Calculated properties

Task: estimate the DFT-r2SCAN result for Al8NbSc3 in #160.
Answer: average Bader charge of Sc 1.37 e, average Bader charge of Nb 0.15 e and average Bader charge of Al -0.53 e

Task: estimate the DFT-r2SCAN result for B6ScV2 in #191.
Answer: elastic constant C11 639 GPa, elastic constant C12 64.4 GPa, elastic constant C13 90.1 GPa, elastic constant C33 311 GPa and elastic constant C44 225 GPa